Computed values

Within hybrid DFT (HSE06), the (100) face of LaTiO₃ (#12) (13.1 Å film) (remark: doubtful) is found to have a surface electron affinity of 1.36 eV.
The (100) surface of BaZrGeO5 (C2/c) (ending in O over O and BaZrGeO, from the bulk band edges) was studied in hybrid DFT (HSE06), where its surface electron affinity equals 1.88 eV.
The (001) face of Ba₂Cu₂ThS₅ (#12) (half a plane of S termination above BaS, from the bulk band edges) was studied in hybrid DFT (HSE06), where its surface electron affinity equals 4.66 eV.
The (112) face of La₅MgRe₃O₁₆ (#2) (2 O termination above O, from the bulk band edges) was studied in DFT (r2SCAN), where its surface electron affinity equals 3.63 eV.